Computed values

| compound | space group | theory | result |
|---|---|---|---|
| HfW$_{2}$O$_{6}$ | P2$_{1}$/c | r²SCAN | conventional cell volume 826.6 Å³; number of atoms in the cell 72 |
| Sn | Cmcm | r2SCAN+rVV10 | conventional cell volume 900.5 Å³; number of atoms in the cell 24; volume per atom 37.52 Å³ |
| MgTiNb2 | P4/nmm | r²SCAN | conventional cell volume (Z = 20) 1521 Å³ |
| Mn$_{2}$NiRhN | P4/mmm | r²SCAN | conventional cell volume (Z = 1) 57.70 Å³ |